According to r2SCAN meta-GGA, NbRuGa (space group P-62m) has a states at the Fermi level of 0.44 per eV per atom. According to PET-OMat-S (machine-learned potential), MgPd2In (space group Fm-3m) (on the lattice of TiPd2In) has a lowest optical phonon at the zone centre (negative if imaginary) of 103.3 cm⁻¹. According to r2SCAN+SOC, electrons in Rb2Pd(NO2)2Cl2 (space group Cmce) has a Seebeck coefficient at 600 K (doping 1e+18 per cm³) of -772 μV/K, a Seebeck coefficient at 600 K (doping 1e+19 per cm³) of -574 μV/K, a Seebeck coefficient at 600 K (doping 1e+20 per cm³) of -375 μV/K and a Seebeck coefficient at 600 K (doping 1e+21 per cm³) of -178 μV/K. At the r2SCAN+U level, CoZn₂PoO₆ (space group No. 15) shows an electrons per atom (filled shells, O 2p) of 5.1 and a band centre from the valence band top (filled shells, O 2p) of -3.24 eV. According to DFT (PBEsol), HgZn₅Se₄Te₂ (space group No. 157) has a hole mass (harmonic mean over directions) of 0.179 m_e and an energy of mixing from Hg3Se2Te and Zn3Se2Te in the P31m structure of 3.209 meV/atom. According to r2SCAN+SOC, AuLaBaS₃ (space group No. 62) has a valence spin splitting of 0.00 meV, a valence spin splitting coefficient α of 0.00 eV Å, a conduction spin splitting of 0.00 meV and a conduction spin splitting coefficient α of 0.00 eV Å. According to G0W0@r2SCAN, Bi₂Se₃O₁₀ (space group No. 15) has a least direct gap by G0W0 from r2SCAN of 6.10 eV and an excess of the least direct gap over the band gap by G0W0 from r2SCAN of 0.09 eV. At the HSE06 hybrid DFT level, AlRh (space group No. 166) shows a density of states within about 0.4 eV of the Fermi level of 0.217 states/eV per atom. In experiments on CuGeO3 (Pmma), the density is 5.11 g/cm³. According to r2SCAN meta-GGA, orthorhombic CuGeO₃ (space group No. 51) has an energy above hull of 36 meV/atom, a cohesive energy of 4.62 eV/atom and a density of 5.03 g/cm³. At the HSE06 hybrid DFT level, CuNiH (space group No. 123) shows a computed band gap of 0.0 eV. At the r2SCAN meta-GGA level, Ga₂Au₄AgLa (space group No. 166) (remark: metallic, and in good metals electrons carry most of the heat) shows a bulk over shear modulus of 4.03, a longitudinal sound speed of 3.24 km/s, a transverse sound speed of 1.40 km/s, a mean sound speed of 1.58 km/s, a Debye temperature of 173 K and a minimum lattice thermal conductivity of 0.45 W/(m K). At the r2SCAN+rVV10 level, Cu₅BO₃Se (space group No. 155) shows an energy of formation of -0.7 eV/atom. According to PET-OMAD-S (machine-learned potential), Ge₆S₃Se₂Te (space group No. 8) has a shear modulus (Hill average) of 25.21 GPa, a Young's modulus (Hill average) of 63.08 GPa, a Poisson's ratio (Hill average) of 0.251, a longitudinal speed of sound in a polycrystal of 3.821 km/s, a transverse speed of sound in a polycrystal of 2.203 km/s and an elastic Debye temperature of 260.8 K. At the PBEsol+SOC level, GaPt₅Ti (space group No. 123) shows an electron phonon coupling lambda of 0.18, a three lowest branches share of lambda of 27 %, a superconducting temperature of 0.00 K, a superconducting temperature anisotropic of 0.00 K, a Sommerfeld coefficient with phonon enhancement of 7.6 mJ/(K² mol of formula units) and a states of both spins at Fermi level of 0.39 per eV per atom. According to BEEF-vdW, Ir₆WMoGe₈ (space group No. 146) (external pressure of 16 GPa) has a density of states within about 0.4 eV of the Fermi level of 0.518 states/eV per atom. At the HSE06 hybrid DFT level, Na₃N (space group No. 191) shows a computed band gap of 0.0 eV. At the r2SCAN meta-GGA level, CaScSn6 (space group P4/mmm) shows a shear modulus of 21.5 GPa, a Young's modulus of 57.3 GPa, a Poisson ratio of 0.33, a density of 6.52 g/cm³, a hydrostatic bulk modulus of 56.7 GPa and a universal anisotropy index of 0.64. At the r2SCAN meta-GGA level, AgY₂Ge (space group No. 38) shows a permittivity at 633 nm (ε1) of 0.12 and a permittivity at 633 nm (ε2) of 17. According to r2SCAN meta-GGA, LiH₂PO₄ (space group No. 33) (T = 300 K) has a frequency below which heat is carried in 100 nm grains (50%) of 58 cm-1 and a frequency below which heat is carried in 100 nm grains (90%) of 195 cm-1. According to r2SCAN meta-GGA, the Ga₈Zn₃Ca₃ (100) surface (space group No. 71) has a surface energy of 0.9 J/m2. According to r2SCAN+rVV10, SnBa₄P₄ (space group No. 137) has a gap slope with pressure of -24.4 meV/GPa, a computed gap slope with log volume of 1.06 eV, a computed least direct gap slope with log volume of 1.04 eV and a hydrostatic bulk modulus of 43.3 GPa. At the r2SCAN meta-GGA level, a neutral Zr vacancy in Hf7ZrO16 (space group I-4m2) (Zr-rich) shows a defect formation energy of 14.3 eV. According to r2SCAN+rVV10, Nb₆SrCs₂Cl₁₈ (space group No. 148) has a net moment of 0.0 μB/atom. According to r2SCAN+rVV10, rhombohedral B₁₃C₂(011̄2) on top of cubic HgF₂(110) (remark: this method failed a lab check: work of separation) has a work of separation of 4.51 J/m². At the r2SCAN meta-GGA level, Zr₈CN₂ (space group No. 12) shows a density of 6.45 g/cm³. At the r2SCAN meta-GGA level, a neutral Nb vacancy in NbVO5 (space group Pnma) (Nb-rich) shows a unrelaxed formation energy of 20.16 eV and a change of net moment of 1 μB. According to r2SCAN+rVV10 shifted to the HSE06 gap, 2H-WTe₂ has a computed onset above band gap of 0.12 eV, an onset of direct absorption at 10 per μm of 1.61 eV, a direct absorption at 589 nm of 22 per μm and an efficiency of an ideal solar cell 0.5 μm thick by direct absorption of 29.5 %. According to r2SCAN+SOC, RhCoFe₂ (space group No. 123) has a spin magnetisation of 2.15 T. According to r2SCAN meta-GGA, Si₀.₇La₀.₃O₁.₈₅ glass (remark: a learned potential made the glass) has a static dielectric constant of 9.552. According to r2SCAN meta-GGA, chalcopyrite MgSiAs₂ has a nearest neighbours (Si–As) of 2.36 Å and a nearest neighbours (Mg–As) of 2.62 Å. According to r2SCAN meta-GGA, Al₃RuSc₃Si₂ (space group No. 189) has a states at the Fermi level of 0.22 per eV per atom. According to MACE-MPA-0 (machine-learned potential), Li substituting for Sn in SnSb2Te4 (space group R-3m) (1 in 4) (remark: doubtful: it includes the strain energy of another functional's geometry) has a substitution energy of -0.9 eV.